Simulation summary

[DFT (r2SCAN)] Zn5Pd3Y2 in C2/c: ΔE_hull = 54 meV per atom, cohesive energy of the solid = 3.39 eV per atom, electronic density of states at the Fermi level N(EF) = 0.39 per eV per atom, γ_bare = 9.2 mJ/(mol K²), calculated density = 7.73 g/cm³
[PBEsol+DMFT] Pt2CoZr, slab model of the (100) surface, ~8 Å thick ({110} of the parent tetragonal lattice), outermost Co replaced by Ir: Sommerfeld coefficient γ = 15.192 mJ/(mol K²)
[r2SCAN+rVV10] Zn2Sr3Sb4 in C2/m: ΔE_hull = 10 meV per atom, cohesive energy of the solid = 3.13 eV per atom, electronic density of states at the Fermi level N(EF) = 0.10 per eV per atom, γ_bare = 2.16 mJ/(mol K²), calculated density = 5.49 g/cm³, formation energy with SOC = -0.863 eV per atom
[DFT (r2SCAN)] Ga4AsP3 in P-43m: constant-volume heat capacity at 50 K = 40.0 J/(mol K), constant-volume heat capacity at 100 K = 94.4 J/(mol K), constant-volume heat capacity at 200 K = 155.2 J/(mol K), constant-volume heat capacity at 298 K = 176.8 J/(mol K), constant-volume heat capacity at 600 K = 193.6 J/(mol K), constant-volume heat capacity at 1000 K = 197.6 J/(mol K)
[DFT (r2SCAN)] Cu6ZrY2 in P6/mmm: ΔE_hull = 62 meV per atom, cohesive energy of the solid = 4.31 eV per atom, electronic density of states at the Fermi level N(EF) = 0.64 per eV per atom, γ_bare = 13.68 mJ/(mol K²), calculated density = 7.02 g/cm³
[DFT (r2SCAN)] Y6Ag2N in P21/c: ΔE_hull = 23 meV per atom, cohesive energy of the solid = 4.48 eV per atom, electronic density of states at the Fermi level N(EF) = 0.70 per eV per atom, γ_bare = 14.85 mJ/(mol K²), calculated density = 5.63 g/cm³
[PET-OMAD-S (machine-learned potential)] TaRh in P4/mmm: min. optical phonon freq. at Γ (imag. as negative) = 140.4 cm⁻¹, orientation-averaged linear thermal expansion coefficient αL(300 K) = 9.561 ×10⁻⁶ K⁻¹, linear thermal expansion coefficient perpendicular to the c axis at 300 K = 9.262 ×10⁻⁶ K⁻¹, CTE ∥ c at 300 K = 10.16 ×10⁻⁶ K⁻¹, mode-averaged Grüneisen parameter at T = 300 K = 2.591, heat capacity Cp at 300 K = 48.94 J/(mol K)
[DFT (r2SCAN)] Cu3Al with 9 of 18 Cu atoms replaced by Ag (remark: it fails the test of stability): relative formation volume ΔVf/V_elements = -2.32 %, enthalpy of formation = -0.0681 eV/atom, energy above the convex hull of competing phases = 0.078 eV/atom
[DFT (r2SCAN)] Ag3AsO4 in C2/c: vibrational entropy at 50 K = 42.4 J/(mol K), vibrational entropy at 100 K = 98.4 J/(mol K), vibrational entropy at 200 K = 182.4 J/(mol K), vibrational entropy at 298 K = 243.2 J/(mol K), vibrational entropy at 600 K = 366.4 J/(mol K), vibrational entropy at 1000 K = 464.8 J/(mol K) [expt.: Ag3AsO4 (P-43n): standard entropy = 275.8 J/(mol K) (298 K)]
[PBEsol+DMFT] NbO in Pm-3m, -0.5% uniaxial strain parallel to [111]: Sommerfeld coefficient γ = 2.566 mJ/(mol K²) [expt.: unstrained NbO (ordered defect NaCl, Pm-3m): Sommerfeld coefficient = 2.48 mJ/(mol K²)]
[DFT (r2SCAN)] Y6Ge2Se3S in C2/m: ΔE_hull = 17 meV per atom, cohesive energy of the solid = 5.42 eV per atom, electronic density of states at the Fermi level N(EF) = 0.27 per eV per atom, γ_bare = 7.7 mJ/(mol K²), calculated density = 5.42 g/cm³
[PBEsol+DMFT] Pd4CuAu in C2/m: Sommerfeld coefficient γ = 16.416 mJ/(mol K²)
[DFT (r2SCAN)] Ca4GaSn in C2/c: ΔE_hull = 58 meV per atom, cohesive energy of the solid = 2.93 eV per atom, electronic density of states at the Fermi level N(EF) = 0.39 per eV per atom, γ_bare = 5.52 mJ/(mol K²), calculated density = 2.91 g/cm³, formation energy with SOC = -0.528 eV per atom
[DFT (r2SCAN)] Er5S7 in C2/m: ΔE_hull = 6 meV per atom, electronic density of states at the Fermi level N(EF) = 0.11 per eV per atom, γ_bare = 3.1 mJ/(mol K²), calculated density = 6.66 g/cm³ [expt.: density = 6.71 g/cm³ (x-ray)]
[PBEsol+DMFT] Pd5Ag2Te in I4mm, -2.4% uniaxial strain along [001]: Sommerfeld coefficient γ = 6.464 mJ/(mol K²)
[DFT (r2SCAN)] Ba3Pt3Zn in C2/m: ΔE_hull = 45 meV per atom, cohesive energy of the solid = 4.30 eV per atom, electronic density of states at the Fermi level N(EF) = 0.36 per eV per atom, γ_bare = 5.95 mJ/(mol K²), calculated density = 9.25 g/cm³, formation energy with SOC = -0.731 eV per atom
[DFT (r2SCAN)] Ga9Ru5Y2 in I4/mmm: ΔE_hull = 0.0 meV per atom, cohesive energy of the solid = 4.65 eV per atom, electronic density of states at the Fermi level N(EF) = 0.18 per eV per atom, γ_bare = 6.9 mJ/(mol K²), calculated density = 8.64 g/cm³
[r2SCAN, quasi-harmonic to first order, at constant pressure, with the electrons' part, if any] Bi2Al4O9 in Pbam: r2SCAN-calculated heat capacity Cp at 300 K = 266 J/(mol K)
[DFT (r2SCAN)] Sc4Ni3Cu2 in C2/m: ΔE_hull = 95 meV per atom, cohesive energy of the solid = 4.50 eV per atom, electronic density of states at the Fermi level N(EF) = 0.70 per eV per atom, γ_bare = 14.85 mJ/(mol K²), calculated density = 5.67 g/cm³
[DFT (r2SCAN)] Co44Fe38Ta11Zr7 amorphous alloy (remark: a learned potential made the glass; some cells are partly ordered): vibrational entropy (300 K) = 3.82 k_B per atom, zero-point energy = 33.8 meV per atom
[DFT (r2SCAN)] Ir2La6C in P21/c: ΔE_hull = 32 meV per atom, cohesive energy of the solid = 5.56 eV per atom, electronic density of states at the Fermi level N(EF) = 0.95 per eV per atom, γ_bare = 20.25 mJ/(mol K²), calculated density = 8.02 g/cm³, formation energy with SOC = -0.498 eV per atom
[DFT (r2SCAN)] CoTbC in P42/mmc: ΔE_hull = 0.0 meV per atom, electronic density of states at the Fermi level N(EF) = 0.23 per eV per atom, γ_bare = 1.62 mJ/(mol K²), calculated density = 8.28 g/cm³, total magnetic moment μ_tot excluding 4f electrons = 0.00 μB per formula unit
[PET-MAD, harmonic, at constant volume, on a structure that the potential relaxed and DFT didn't] Sn3AlBa in I4mm: lattice specific heat Cv at 298 K (harmonic phonons, ML potential) = 121.5 J/(mol K)
[DFT (r2SCAN)] AgIn with Pb on 5 of 10 In sites (remark: it fails the test of stability): relative formation volume ΔVf/V_elements = -0.0938 %, enthalpy of formation = 0.0588 eV/atom, energy above the convex hull of competing phases = 0.101 eV/atom
[r2SCAN+U] CrY2SbO7 in Imma: vibrational entropy at 50 K = 10 J/(mol K), vibrational entropy at 100 K = 43 J/(mol K), vibrational entropy at 200 K = 124 J/(mol K), vibrational entropy at 298 K = 198 J/(mol K), vibrational entropy at 600 K = 362 J/(mol K), vibrational entropy at 1000 K = 495 J/(mol K)
[r2SCAN+rVV10] GeNbTe4 in Cmc21: ΔE_hull = 57 meV per atom, cohesive energy of the solid = 3.76 eV per atom, electronic density of states at the Fermi level N(EF) = 0.51 per eV per atom, γ_bare = 7.26 mJ/(mol K²), calculated density = 6.64 g/cm³, formation energy with SOC = -0.278 eV per atom
[DFT-PBEsol] SnLa3O in Pm-3m: min. optical phonon freq. at Γ (imag. as negative) = 98.69 cm⁻¹, orientation-averaged linear thermal expansion coefficient αL(300 K) = 11.02 ×10⁻⁶ K⁻¹, mode-averaged Grüneisen parameter at T = 300 K = 1.604, heat capacity Cp at 300 K = 122.70 J/(mol K), S at 298.15 K = 202.80 J/(mol K)
[DFT (r2SCAN)] Nb4SbS8 in P63/mmc: ΔE_hull = 0.0 meV per atom, cohesive energy of the solid = 5.14 eV per atom, electronic density of states at the Fermi level N(EF) = 0.30 per eV per atom, γ_bare = 9.1 mJ/(mol K²), calculated density = 4.61 g/cm³, formation energy with SOC = -1.142 eV per atom
[DFT (r2SCAN)] RuTb2Ge2 in C2/m: ΔE_hull = 10 meV per atom, electronic density of states at the Fermi level N(EF) = 0.55 per eV per atom, γ_bare = 6.50 mJ/(mol K²), calculated density = 9.04 g/cm³
[PBEsol+DMFT at 600 K with a fixed double counting] Ti4NaTe8 in R-3m: minimum of the magnetic-ion character at the VBM and at the CBM (DMFT, 0 if gapless or if the gap is set by a wide band) = 0.00 %, electronic heat capacity coefficient by DMFT = 25.0 mJ/(mol K²)
[PBEsol+DMFT] Ta2WB2, (100) film, about 12 Å thick (on the ordered crystal's own axes), with Nb for the outermost Ta: Sommerfeld coefficient γ = 6.065 mJ/(mol K²)
[PBEsol+DMFT] TiRu4O8 in C2/m: Sommerfeld coefficient γ = 25.55 mJ/(mol K²)